monoclinic U2ThCs3Te6 (C2/m); r2SCAN+rVV10; net magnetic moment μ: 0.56 μ_B/atom
orthorhombic Y2TeSe2 (Immm), F_Te center; DD-RSH-CAM; (+/0) thermodynamic transition level above the valence band edge: 2.39 eV; (+/0) thermodynamic transition level below the conduction band edge: 0.03 eV
monoclinic Ag2NaTeCl8 (P2/m); DFT-HSE06; calculated energy gap: 0.13 eV
monoclinic TaCsI6 (C2/c); r2SCAN+rVV10; modulus of rigidity (G): 8.4 GPa; Young's modulus: 21.0 GPa; Poisson ratio (ν): 0.25; crystal density: 5.52 g/cc; K: 13.8 GPa; A_U: 0.19
orthorhombic PbMnO4B (Pnma); r2SCAN+U; effective density of states for holes at room temperature: 2.4e+19 per cm³; valence-band separation E_v1 − E_v2 within the VBM spin channel: 0.64 eV; energy separation between the spin-up and spin-down valence-band maxima: 1.43 eV
monoclinic Gd2GeO5 (P21/c); DFT-r2SCAN; volume per atom: 13.7 Å3/atom
trigonal Ba3Si6O9N4 (P3); DFT-r2SCAN; electron occupation of the 5p subshell per barium atom: 5.9; Ba 5p-band center vs. VBM (occupied states): -10.58 eV; electron occupation of the 3p subshell per silicon atom: 1.0; Si 3p-band center vs. VBM (occupied states): -4.66 eV; electron occupation of the 2p subshell per oxygen atom: 5.2; O 2p-band center vs. VBM (occupied states): -2.66 eV
BeO, F migration by the interstitial mechanism, wurtzite, charge +1; RPA+ on r2SCAN's orbitals (remark: At the highest saddle the closed shell isn't the lowest electronic state; this method missed its lab check); migration energy barrier for 3D percolation: 2.56 eV
orthorhombic SnIn2O5 (Cmcm); DFT-HSE06 (remark: doubtful: it includes the strain energy of another functional's geometry); formation energy per atom: -1.61 eV/atom
Sn(100) (I41/amd) grown on Ta2N(11-2-1) (P-31m); r2SCAN+rVV10; interfacial work of separation: 2.38 J m-2; shortest interatomic distance across the interface: 2.77 Å; work function of Sn minus that of Ta2N: -0.27 eV
cubic Th3SmN4 (Pm-3m); DFT-r2SCAN; modulus of rigidity (G): 94 GPa; Young's modulus: 241 GPa
a-La2Hf2O7, N_O center, arithmetic mean over sites; DFT-HSE06 (remark: this method failed its lab check; a learned potential made the glass); (+/0) thermodynamic transition level above the valence band edge: 2.20 eV; (+/0) thermodynamic transition level below the conduction band edge: 3.13 eV; (0/-) thermodynamic transition level above the valence band edge: 2.20 eV; (0/-) thermodynamic transition level below the conduction band edge: 3.13 eV; (+/-) thermodynamic transition level above the valence band edge: 2.20 eV; (+/-) thermodynamic transition level below the conduction band edge: 3.13 eV